Q: What does r2SCAN meta-GGA give for Ni4PtRh (P4/mmm)?
A: The C11 is 374 GPa, the C12 is 141 GPa, the C13 is 183 GPa, the C33 is 282 GPa, the C44 is 141 GPa and the C66 is 82.3 GPa.

Q: What does r2SCAN meta-GGA give for AlCaRh (Pnma)?
A: The C11 is 130 GPa, the C12 is 54.6 GPa, the C13 is 63.2 GPa, the C22 is 109 GPa, the C23 is 82.7 GPa and the C33 is 111 GPa.

Q: What does r2SCAN meta-GGA give for ordered Ti2Te2.5S0.5 (C2/m)?
A: The C44 is 35.6 GPa, the C55 is 31.7 GPa, the C66 is 37.5 GPa, the C15 is 3.6 GPa, the C25 is -7.0 GPa and the C35 is -8.4 GPa.

Task: estimate the r2SCAN meta-GGA result for AsCs2KO4 (P2_1/m).
Answer: C44 12.5 GPa, C55 13.8 GPa, C66 7.1 GPa, C15 2.8 GPa, C25 1.4 GPa and C35 6.3 GPa

Q: What does r2SCAN+rVV10 give for ZrF4·3H2O (P-1)?
A: The C44 is 38.9 GPa, the C55 is 20.4 GPa, the C66 is 10.4 GPa, the C14 is 4.3 GPa, the C15 is 0.6 GPa and the C16 is 3.6 GPa.

Q: What does r2SCAN+rVV10 give for C6H2O2F4 (P2_1/c)?
A: The C46 is 4.6 GPa.

Q: What does r2SCAN meta-GGA give for SrAu2Ge2 (I4/mmm)?
A: The C11 is 133 GPa, the C12 is 30.9 GPa, the C13 is 63.1 GPa, the C33 is 128 GPa, the C44 is 31.8 GPa and the C66 is 14.9 GPa.

Task: estimate the r2SCAN+rVV10 result for CuO3Se (C2/m).
Answer: C46 -5.4 GPa

Q: What does r2SCAN meta-GGA give for In2Ni21P6 (Fm-3m)?
A: The C11 is 281 GPa, the C12 is 165 GPa and the C44 is 62.3 GPa.

Q: What does r2SCAN+U give for Mn6O11F (C2)?
A: The C46 is 37.6 GPa.

Task: estimate the r2SCAN meta-GGA result for BaFeN2 (C2/c).
Answer: C11 122 GPa, C12 53.0 GPa, C13 43.6 GPa, C22 101 GPa, C23 32.6 GPa and C33 143 GPa

Q: What does r2SCAN meta-GGA give for HfN4Ti2 (Cmcm)?
A: The C11 is 661 GPa, the C12 is 108 GPa, the C13 is 137 GPa, the C22 is 493 GPa, the C23 is 179 GPa and the C33 is 410 GPa.